First-principles data

[GGA-PBE] Al3CTa5 (space group P63/mcm): total magnetic moment = 0.00 μB per formula unit
[HSEsol] Au2CsI6Rb (space group Cm): total magnetic moment = 0.00 μB per formula unit
[r²SCAN] AlCaNaO7Si2 (space group Cmm2): total magnetic moment = 0.00 μB per formula unit
[r²SCAN] CrMg2Pt9 (space group P4/mmm): total magnetic moment = 0.00 μB per formula unit